Simulation summary

Formula; Symmetry; Functional; Result
rhombohedral HfAs2S2; R-3m; r²SCAN+rVV10; "unit-cell volume (hexagonal axes) 349.9 Å³; number of formula units Z 3"
monoclinic La2O2(O2); P21/c; r2SCAN; unit-cell volume (Z = 2) 184.6 Å³
GdNbSiN4; C2/c; r2SCAN; "unit-cell volume (Z = 8) 770.0 Å³; volume per atom 13.75 Å³"
hexagonal CrSi2; -; r²SCANh; unit-cell volume (Z = 3) 102.9 Å³
monoclinic Sc4AsSbBi2; P2/m; PBEsol; "unit-cell volume 192.5 Å³; number of formula units Z 1; volume per atom 24.07 Å³"
hexagonal Hf2CSb; P63/mmc; r2SCAN; "unit-cell volume 138.7 Å³; number of atoms in the cell 8"
rhombohedral ZrOS; R-3m; r²SCAN+rVV10; "unit-cell volume (hexagonal axes) 302.6 Å³; number of formula units Z 6; volume per atom 16.81 Å³"
hexagonal BaSi2; P6/mmm; PET-OMat-S (machine-learned potential); "unit-cell volume 76.09 Å³; number of formula units Z 1"
CdGe2As2; R-3m; rVV10; unit-cell volume (hexagonal axes, 15 atoms) 340.2 Å³
VNi8; I4/mmm; r2SCAN; unit-cell volume (18 atoms) 191.5 Å³
orthorhombic La4CuIn3; Pmm2; vdW-DF3-opt1; "unit-cell volume 237.3 Å³; number of atoms in the cell 8; volume per atom 29.66 Å³"
TbYNBr3; C2/m; r²SCAN+rVV10; "unit-cell volume 611.5 Å³; number of formula units Z 4"
rutile TiO2; P42/mnm; PBE; unit-cell volume (6 atoms) 63.87 Å³
tetragonal RhPtZn2; P4/mmm; r2SCAN; "unit-cell volume 54.60 Å³; number of atoms in the cell 4"
tetragonal NbZn2Tl; P4/mmm; LDA; "unit-cell volume (4 atoms) 64.94 Å³; volume per atom 16.23 Å³"
monoclinic NaAlSeS; Cc; r2SCAN; "unit-cell volume 388.2 Å³; number of atoms in the cell 16"